Calculations on Ru2Ca3O9 in P-1 with r2SCAN yield a unit cell volume (28 atoms) of 370.2 Å³.